* hexagonal Hg3Ba5 (space group No. 193): r2SCAN volume 42.8 Å3/atom
* TiTaMn2Rh2Al2 (space group P-4m2): r2SCAN volume 13.7 Å3/atom
* monoclinic SnGe3Se3Te (space group No. 6), -0.8% equibiaxial strain in (001): r²SCAN+rVV10 volume 25.6 Å3/atom
* monoclinic Ge7Si (space group No. 8), +2.25% [100] uniaxial strain: Tersoff (force field) volume 22.6 Å3/atom
* monoclinic HgPbSrO2Cl2 (space group No. 8): r2SCAN volume 22.1 Å3/atom
* CsAl2TaO6 (space group I41/a): HSE06 volume 19.1 Å3/atom
* cubic Al2FeCr (space group No. 225): r2SCAN volume 12.8 Å3/atom
* CuAu-type GaInP2: r2SCAN volume 22.9 Å3/atom